First-principles data

Within r2SCAN+rVV10, a random alloy of Zr0.952Mo0.048S2 (P-3m1) is found to have a mean nearest neighbour distances (Zr–S) of 2.56 Å and a mean nearest neighbour distances (Mo–S) of 2.48 Å.